First-principles data

C15 LaCo2 (space group Fd-3m) was studied in WC (remark: doubtful: a missing or small moment may come from starting with too little spin, or none), where its net moment equals 0.00 μB/formula unit. Er3CuAl3Ge2 (space group P-62m) was studied in r²SCAN (remark: 4f moments left out), where its net moment equals 0.00 μB/formula unit. Within r2SCAN+rVV10, hexagonal yttrium hydroxide (space group #176) is found to have a net moment of 0.00 μB/formula unit. Within r2SCAN+D4, NH$_{4}$Se$_{3}$F (space group #2) is found to have a net moment of 0.00 μB/formula unit.